formula & space group & case & lab value & method & remark & result \\
\hline
Mo4ZnGeC2 & P-6m2 & - & - & r2SCAN meta-GGA & - & size of the Ge NMR quadrupolar coupling C_Q 65.2 MHz; highest zero-field quadrupole resonance frequency of the Ge nuclei 10.9 MHz; EFG V_zz (C) 0.21 ×10²¹ V/m²; electric field gradient asymmetry η at the carbon nucleus 0.00 \\
cristobalite-type GeO2 & #92 & - & - & r2SCAN meta-GGA & - & conduction-band effective mass 0.44 m0 \\
Fe3Co2Ir4 & #12 & - & - & r2SCAN meta-GGA & - & calculated E_g (with SOC) 0.00 eV \\
Cr3Co3B8 & #25 & - & - & r2SCAN meta-GGA & - & Cr 3d projected DOS at the Fermi level (states/eV per Cr atom) 0.92; Co 3d projected DOS at the Fermi level (states/eV per Co atom) 0.62; B 2p projected DOS at the Fermi level (states/eV per B atom) 0.076 \\
NiCoGeO4 & #74 & 600 K & - & r²SCAN+U & - & Λ_median of heat-carrying phonons 52 nm; median v_g of heat-carrying phonons 3.7 km s⁻¹; thermal-conductivity-weighted median phonon lifetime 12 ps \\
Mg4Pd2AgAu & R-3m & - & - & r2SCAN meta-GGA & - & R(450 nm) 66 %; R(550 nm) 61 %; R(633 nm) 80 %; R(650 nm) 83 % \\
CdHgS2 & #122 & +0.5% biaxial strain parallel to (100) & - & RS-DDH & - & calculated VBM–CBM gap 1.12 eV \\
Li4NiCuGa2 & P-4m2 & - & - & r2SCAN meta-GGA & - & R(450 nm) 65 %; R(550 nm) 69 %; R(633 nm) 71 %; R(650 nm) 72 % \\
GaN & #216 & temperature: 300 & GaN (P63mc): thermal conductivity = 2 W/(cm K), or 200 W/(m K) (approximate) & Boltzmann equation in PET-MAD, on a structure that the potential relaxed and DFT didn't & - & direction-averaged lattice thermal conductivity at 300 K from the phonon BTE with a machine-learning interatomic potential 219.95 W/mK; lattice thermal conductivity along the most conductive direction at 300 K from the Boltzmann transport equation with a machine-learned potential 219.95 W/mK; min. principal κ_L (300 K, BTE, MLIP) 219.95 W/mK; ratio of largest to smallest principal lattice thermal conductivity at 300 K from the phonon Boltzmann equation with a machine-learnt potential 1.00; mean phonon thermal conductivity κ_ph at 300 K for isotopically pure material (Boltzmann transport, machine-learned force field) 319.37 W/mK; MLIP-predicted mean relative line width of the phonon modes at 300 K from the Peierls-Boltzmann equation 0.10 % \\
Sr2Au3Ga6 & #189 & - & - & r2SCAN meta-GGA & - & D(E_F) with spin-orbit interaction 0.36 per eV per atom \\
Ca2Pd2Ga & C2/c & - & - & r2SCAN meta-GGA & - & bulk modulus K 68 GPa \\
AlIn3N4 & #38 & - & - & N12 & - & conduction-band effective mass 0.11 m0 \\
Mn3FeCo2Ni6 & #25 & -2% biaxial strain parallel to (001) & - & r2SCAN meta-GGA & doubtful: it relaxed to a cell whose proportions differ from the given one's by over 8% & density of states within about 0.4 eV of the Fermi energy 0.603 states/eV per atom; spin polarization around the Fermi energy -49.37 %; highest spin moment of any atom 3.585 μB; strain energy per atom 11.27 meV atom⁻¹; average in-plane normal stress (+ tensile, − compressive) -7.432 GPa \\
Zr4Mo4Al3Ga & #38 & +1.2% biaxial strain parallel to (001) & - & PET-OMat-S (machine-learned potential) & without LO-TO splitting & top zone-centre optical mode 348 cm⁻¹ \\
WMnP & #62 & - & - & r2SCAN meta-GGA & - & maximum spin moment within an atomic sphere 2.10 μB; mean spin splitting ⟨ΔE_s⟩ of the filled bands (topmost 1 eV) 0.090 eV; avg. spin splitting (CBM to CBM + 1 eV) 0.064 eV; maximal spin polarization P of the charge current 8 %; stabilization energy of the best altermagnetic state over the best competing magnetic state 46 meV per magnetic atom \\
LiPtGa & P-3m1 & (01-12) surface & - & DFT (PBEsol) & - & electron work function 4.15 eV \\
Mg2HgSe3 & #9 & (010) facet, 19.1-Å-thick slab & - & HSE06 hybrid DFT & - & surface energy per unit area 0.33 J/m^2 \\
zinc-blende SiGe & - & phosphorus-antimony pair (P_{Ge}–Sb_{Si}), ordered alloy & - & HSE06 hybrid DFT & shallow levels aren't counted & lower limit of the stable charge-state range 0 e \\
Rb2LiAuH6 & I4/mmm & +1% uniaxial strain along [100] & - & PET-OMat-S (machine-learned potential) & - & average volume per atom 16.7 Å³/atom \\
Hf3NbAl2C2 & #156 & (11-20) facet, 4.8-Å-thick slab & - & r2SCAN meta-GGA & - & surface energy per unit area 2.46 J/m^2 \\
2H-SnS2 & P-3m1 & - & - & rev-vdW-DF2 & - & lowest zone-center optical phonon frequency (negative if imaginary) 194.2 cm⁻¹ \\
ZnSnAs2 & #160 & - & - & r²SCAN+SOC & The undoped crystal's own electrons and holes change the coefficient by 10 μV/K or more up to 10¹⁹ per cm³ at 300 K, up to 10²⁰ at 600 K and up to 10²⁰ at 900 K, and the second set's often at heavier doping and lower temperature too. Those values, of which some even have their sign reversed, hang on the gap, and on giving electrons and holes the same relaxation time. r2SCAN usually makes a gap too narrow. HSE06 gives these bands a gap of 0.04 eV & intrinsic S_aa(300 K) -50 μV/K; intrinsic S_aa(600 K) -60 μV/K; intrinsic S_aa(900 K) -60 μV/K; intrinsic Seebeck coefficient along the c axis at 300 K -170 μV/K; intrinsic Seebeck coefficient along the c axis at 600 K -185 μV/K; intrinsic Seebeck coefficient along the c axis at 900 K -177 μV/K \\
AlN & Fm-3m & +1.5% uniaxial strain along [001] & unstrained AlN (2H, P63mc): band gap = 6.2 eV (300 K) & HSE06 hybrid DFT & - & calculated VBM–CBM gap 5.85 eV \\
Cd3SnSe2Te2 & Fmm2 & - & - & M06-SX & - & calculated VBM–CBM gap 0.00 eV \\